First-principles data

When Cr2Se2BrCl in Pmm2, orthorhombic is calculated with r2SCAN+rVV10, the conduction-band effective mass is 0.61 m0.
We ran evGW@r2SCAN on Mg2Be3SSe4 in R3m, rhombohedral and found that its calculated E_gap is 4.1 eV.